Computed values

r²SCAN gives the 119Sn nuclear gamma resonance (NGR) spectrum of Hf4InSnC2 in P-6m2 a δIS (Sn, rel. to CaSnO3 or SnO2) of 2.02 mm/s, a quadrupole splitting ΔEQ of Sn of 2.43 mm/s, an electric field gradient (EFG) Vzz at tin nuclei of -29.3 ×10²¹ V/m² and an electric field gradient asymmetry η at the tin nucleus of 0.00.
r2SCAN+rVV10 predicts that the 119Sn Mössbauer spectrum of Hg2SnSe4 in I-4 has a δIS (Sn, rel. to CaSnO3 or SnO2) of 1.64 mm/s, a quadrupole splitting ΔEQ of Sn of 0.12 mm/s, an electric field gradient (EFG) Vzz at tin nuclei of -1.42 ×10²¹ V/m² and an electric field gradient asymmetry η at the tin nucleus of 0.00.
r²SCAN predicts that the 119Sn nuclear gamma resonance (NGR) spectrum of Cu3Cr8SnS16 in R3m has a δIS (Sn, rel. to CaSnO3 or SnO2) of 1.57 mm/s, a quadrupole splitting ΔEQ of Sn of 0.07 mm/s, an electric field gradient (EFG) Vzz at tin nuclei of -0.88 ×10²¹ V/m² and an electric field gradient asymmetry η at the tin nucleus of 0.00.
r2SCAN+rVV10 predicts that the 119Sn nuclear gamma resonance (NGR) spectrum of Rb6SnBr8 in R-3 has a δIS (Sn, rel. to CaSnO3 or SnO2) of 4.22 mm/s, a quadrupole splitting ΔEQ of Sn of -0.06 mm/s, an electric field gradient (EFG) Vzz at tin nuclei of 0.68 ×10²¹ V/m² and an electric field gradient asymmetry η at the tin nucleus of 0.00.